Sr2UCoO6 (Fm-3m, No. 225) | PBEsol | unit cell volume (Z = 4) 537.4 Å³
Ta2F (Fmmm, No. 69) | r2SCAN | unit-cell volume 191.4 Å³ | number of atoms in the cell 12 | volume per atom 15.95 Å³
Ta2O5 (Cmmm, No. 65) | CHGNet 0.3.0 (machine-learned potential) | cell volume V (14 atoms) 198.0 Å³
Ti6Al2C (P-62m, No. 189) | PBEsol | unit cell volume 132.7 Å³ | number of atoms in the cell 9 | volume per atom 14.74 Å³
AlGe2Se (P63/mmc, No. 194) | r2SCAN+rVV10 | unit cell volume 381.1 Å³ | number of formula units Z 4
Pd6Ga6AlCd2 (R-3, No. 148) | PBEsol | volume of the unit cell (hexagonal axes) 757.3 Å³ | number of atoms in the cell 45
Cs2AgBiI2Br4 (I4/mmm, No. 139) | PBEsol | volume of the conventional unit cell 750.3 Å³ | number of formula units Z 2
Ga3Al2Sb5 (R3m, No. 160) | PET-OMat-S (machine-learned potential) | cell volume V (hexagonal axes) 903.3 Å³ | number of formula units Z 3 | volume per atom 30.11 Å³
NaMnH3 (C2/m) | r2SCAN | cell volume V 418.0 Å³ | number of formula units Z 8
ordered In0.5Ga0.5P0.75As0.25 (R3m, No. 160) | PBEsol | volume of the conventional unit cell (hexagonal axes, 24 atoms) 559.6 Å³ | volume per atom 23.32 Å³
Ta4GaGe (I422, No. 97) | HSEsol+SOC | unit-cell volume 196.9 Å³ | number of atoms in the cell 12
K2NaCrF6 (Fm-3m, No. 225) | PBEsol | cell volume V (Z = 4) 562.1 Å³ | volume per atom 14.05 Å³